Simulation summary

## CaCuP2O7 (P21/c, #14)
r2SCAN meta-GGA results
m_spin(Cu): 0.72 Bohr magnetons

## PrGa2Al2 (I4/mmm)
r2SCAN meta-GGA results
lightness (L*): 82
CIELAB a* (+ red, − green): 0.00
CIELAB b*: 1
CIELAB chroma: 1

## F-43m GaN(110) on Pbcm TlF(100)
r²SCAN+rVV10 results
W_sep: 0.581 J/m2
minimum distance across the interface d_min: 1.89 Å
interfacial dipole: 0.858 eV

## Pnma Ir2Si(010) on Pnma NaMgF3(001)
r²SCAN+rVV10 results
minimum distance across the interface d_min: 1.83 Å
interfacial dipole: 0.97 eV